Computed values

Compound; Symmetry; System; Functional; Remark; Specific surface energy [J/m^2]
KCrSnS4; Pm; (001) surface; r2SCAN meta-GGA; -; 0.26
SrZn4Ge3; P4/mmm; (102) surface, ending in Zn over Ge; r2SCAN meta-GGA; -; 0.56
BaMgCdTe3 (barium magnesium cadmium telluride); No. 63; (001) face; r2SCAN meta-GGA; -; 0.26
Sc-Mg-In compound Sc5MgIn3; No. 193; (11-22) face; DFT (PBEsol); -; 1.34
orthorhombic perovskite scandium aluminate; -; (100) face; r2SCAN meta-GGA; -; 1.82
Mg4B6O12Te; I-43m; (110) surface; r2SCAN meta-GGA; -; 1.09
NbRuP (niobium ruthenium phosphide); No. 62; (001) face, 10.7 Å slab; DFT-LDA; doubtful: it includes the strain energy of another functional's geometry; 3.15
sodium disilicate; No. 14; (10-2) face, outermost layer O, subsurface O and Si; r2SCAN meta-GGA; -; 1.26
orthorhombic silver thiogallate; -; (010) face, outermost layer S, subsurface AgGa; r2SCAN meta-GGA; -; 0.43
Ca7Ga3N2 (calcium gallium nitride); No. 65; (001) face; r²SCAN+rVV10; -; 0.91
Tm-Cu-Al compound Tm2CuAl; No. 123; (212) face; r2SCAN meta-GGA; -; 1.39
Ga-Sn compound Ga6Sn; No. 125; (100) face, 8.6 Å slab; MACE-MPA-0 (machine-learned potential); -; 0.47
Co7Ni8Ga; P4/mmm; (110) surface; r2SCAN meta-GGA; -; 2.41
hexagonal gadolinium indate; -; (11-20) face; r2SCAN meta-GGA; -; 0.98
Tm5Mg2S8 (thulium magnesium sulfide); No. 71; (001) face; r2SCAN meta-GGA; -; 0.67
BaMgO2 (barium magnesium oxide); No. 62; (001) face, 12.0 Å slab; MACE-MPA-0 (machine-learned potential); -; 0.88
HfZr2N4; I-42d; (001) surface; r2SCAN meta-GGA; may be polar; 2.03
orthorhombic chromium orthovanadate; -; (011) face; r²SCAN+U+rVV10; -; 1.23
SnSb2; Cmmm; (001) surface; r²SCAN+rVV10; -; 0.52
KBaTaReO6; No. 216; (211) face; r2SCAN meta-GGA; -; 1.41
KNd2CuS4; Cmcm; (130) surface, ending in half a plane of Cu over K; r2SCAN meta-GGA; -; 0.47
B5SbAs4; No. 160; (11-20) face, 5.2 Å slab; DFT (PBEsol); -; 1.52
Ti2As; I4/mmm; (001) surface, 14.1 Å film; BEEF-vdW; -; 1.61
NbV7F16 (niobium vanadium fluoride); No. 71; (100) face; r²SCAN+U; -; 0.78